Calculated properties

Task: estimate the SCAN result for InCu (space group P6_3/mmc).
Answer: cell volume V (4 atoms) 73.25 Å³